| Crystal | Symmetry | Theory | Result |
|---|---|---|---|
| cubic FeBiBa2O6 | Fm-3m | r2SCAN+U | rms displacement along one axis at 298 K (Ba) 0.076 Å; rms displacement along one axis at 298 K (Bi) 0.051 Å; rms displacement along one axis at 298 K (Fe) 0.064 Å; rms displacement along one axis at 298 K (O) 0.094 Å |
| monoclinic TiLa2CaO6 | P2_1/c | r²SCAN | rms displacement along one axis at 298 K (Ca) 0.071 Å; rms displacement along one axis at 298 K (La) 0.079 Å; rms displacement along one axis at 298 K (Ti) 0.067 Å; rms displacement along one axis at 298 K (O) 0.090 Å |
| orthorhombic ordered Sr0.25Ca0.75Te | Cmmm | r2SCAN+rVV10 | rms displacement along one axis at 298 K (Sr) 0.104 Å; rms displacement along one axis at 298 K (Ca) 0.110 Å; rms displacement along one axis at 298 K (Te) 0.101 Å |
| Ta5As4 | I4/m | r²SCAN | rms displacement along one axis at 298 K (Ta) 0.057 Å; rms displacement along one axis at 298 K (As) 0.066 Å |
| α-Ta3Ge | - | r²SCAN | rms displacement along one axis at 298 K (Ta) 0.064 Å; rms displacement along one axis at 298 K (Ge) 0.067 Å |
| rhombohedral Cd2BiSbO6 | R3 | r²SCAN | rms displacement along one axis at 298 K (Bi) 0.080 Å; rms displacement along one axis at 298 K (Cd) 0.090 Å; rms displacement along one axis at 298 K (Sb) 0.064 Å; rms displacement along one axis at 298 K (O) 0.095 Å |
| hexagonal C9H14AgN5S3 | P6_3/m | r2SCAN+rVV10 | rms displacement along one axis at 298 K (Ag) 0.199 Å; rms displacement along one axis at 298 K (C) 0.142 Å; rms displacement along one axis at 298 K (N) 0.155 Å; rms displacement along one axis at 298 K (H) 0.208 Å; rms displacement along one axis at 298 K (S) 0.166 Å |
| perovskite CrHoO3 | - | r2SCAN+U | rms displacement along one axis at 298 K (Ho) 0.062 Å; rms displacement along one axis at 298 K (Cr) 0.052 Å; rms displacement along one axis at 298 K (O) 0.070 Å |
| orthorhombic CrGaS3 | Pnma | r²SCAN | rms displacement along one axis at 298 K (Ga) 0.099 Å; rms displacement along one axis at 298 K (Cr) 0.084 Å; rms displacement along one axis at 298 K (S) 0.094 Å |
| monoclinic ordered Mg0.5Zn0.5Se | Cm | r2SCAN+rVV10 | rms displacement along one axis at 298 K (Mg) 0.121 Å; rms displacement along one axis at 298 K (Zn) 0.120 Å; rms displacement along one axis at 298 K (Se) 0.108 Å |
| cubic Zn4B6O12S | I-43m | r²SCAN | rms displacement along one axis at 298 K (Zn) 0.072 Å; rms displacement along one axis at 298 K (B) 0.061 Å; rms displacement along one axis at 298 K (O) 0.067 Å; rms displacement along one axis at 298 K (S) 0.073 Å |
| hexagonal PrCoC6N6 | P6_3/mmc | r²SCAN | rms displacement along one axis at 298 K (Pr) 0.091 Å; rms displacement along one axis at 298 K (Co) 0.093 Å; rms displacement along one axis at 298 K (C) 0.132 Å; rms displacement along one axis at 298 K (N) 0.183 Å |
| cubic BiNa3O3 | I-43m | r²SCAN | rms displacement along one axis at 298 K (Na) 0.111 Å; rms displacement along one axis at 298 K (Bi) 0.090 Å; rms displacement along one axis at 298 K (O) 0.108 Å |
| In3AlO6 | R-3 | r²SCAN | rms displacement along one axis at 298 K (In) 0.061 Å; rms displacement along one axis at 298 K (Al) 0.063 Å; rms displacement along one axis at 298 K (O) 0.071 Å |
| monoclinic NbFeSr2O6 | P2_1/c | r2SCAN+U | rms displacement along one axis at 298 K (Sr) 0.086 Å; rms displacement along one axis at 298 K (Fe) 0.063 Å; rms displacement along one axis at 298 K (Nb) 0.057 Å; rms displacement along one axis at 298 K (O) 0.092 Å |
| triclinic Nd2As4O9 | P-1 | r²SCAN | rms displacement along one axis at 298 K (Nd) 0.088 Å; rms displacement along one axis at 298 K (As) 0.107 Å; rms displacement along one axis at 298 K (O) 0.129 Å |